Computed values

Ga$_2$CuLa$_8$ (#12) was studied in r2SCAN, where its ρ × λ (worst axis) equals 37.8 ×10⁻¹⁶ Ω m². Within optB88-vdW, Hg$_3$BeTe$_4$ (#215) is found to have a V/N of 32.6 Å3/atom. GaGe$_2$Sb (#122) was studied in r2SCAN+rVV10, where its distance to the convex hull equals 111 meV per atom, its energy of cohesion equals 3.48 eV atom⁻¹, its ρ$_{calc}$ equals 5.44 g/cm^3 and its formation energy with SOC equals 0.009 eV atom⁻¹. Within HSE06, IrRuSrSe$_6$ (#149) is found to have an enthalpy of formation of -0.56 eV atom⁻¹. A Cu$_{\mathrm{i}}$ center in elemental silicon-I was studied in DD-RSH-CAM, where its (+1/0) CTL above the VBM equals 1.06 eV and its (+1/0) CTL below the CBM equals 0.03 eV. Experiment gives Si (Fd-3m) a defect level below the conduction band of 0.15 eV (for Cu, donor, interstitial Cu). Co$_3$Fe$_2$Ge(10-12) surface (#164) (slab: large) was studied in RPBE, where its RPBE ΔE$_{ads}$(*C) equals 1.59 eV, its RPBE ΔE$_{ads}$(*O) equals -0.41 eV and its carbon adsorption energy minus oxygen adsorption energy calculated with the RPBE functional equals 2.00 eV. The (311) surface of Sr2(CN2)F2 (Cmce) was studied in r2SCAN+rVV10, where its surface semilocal EA equals 0.21 eV and its surface semilocal IP equals 4.48 eV. Al0.5625Ga0.4375As0.75P0.25/Al0.6875Ga0.3125As0.5625P0.4375 on AlAs0.875P0.125(001) was studied in HSE06 + spin-orbit coupling, where its conduction band offset ΔE$_c$ (positive if lower in Al$_{0.5625}$Ga$_{0.4375}$As$_{0.75}$P$_{0.25}$) equals -0.155 eV, its valence band offset ΔE$_v$ (positive if lower in Al$_{0.6875}$Ga$_{0.3125}$As$_{0.5625}$P$_{0.4375}$) equals 0.139 eV, its theoretical bandgap of Al$_{0.5625}$Ga$_{0.4375}$As$_{0.75}$P$_{0.25}$ equals 1.924 eV and its theoretical bandgap of Al$_{0.6875}$Ga$_{0.3125}$As$_{0.5625}$P$_{0.4375}$ equals 1.908 eV. Within r2SCAN, SnRu$_2$Sc (#123) is found to have a density of states at the Fermi level with spin-orbit coupling of 0.43 per eV per atom. ordered Sr$_{1.5}$Ca$_{0.5}$Au$_3$Sn$_2$ (#166) was studied in r2SCAN, where its reflectivity (450 nm) equals 58 %, its reflectivity (550 nm) equals 58 %, its reflectivity (633 nm) equals 56 % and its reflectivity (650 nm) equals 55 %. Within RS-DDH, ordered Sc$_{0.5}$Ga$_{0.5}$N (#10) is found to have a theoretical smallest valence-to-conduction band gap at the same k-point of 2.278 eV. Within HSE06, AgLuS$_2$ (#109) (at 6 GPa) (remark: doubtful: the result may have an error that comes from the set-up or the analysis) is found to have a CBM effective mass of 0.36 m₀.